Crystal & System & Theory & no. of unpaired electrons for defect charge +1 & no. of unpaired electrons for defect charge 0 & no. of unpaired electrons for defect charge -1 \\
\hline
alpha-germanium selenide & fluorine on the selenium site & r²SCAN+rVV10 with HSE06 band edges & 0.00 & 1 & 0.00 \\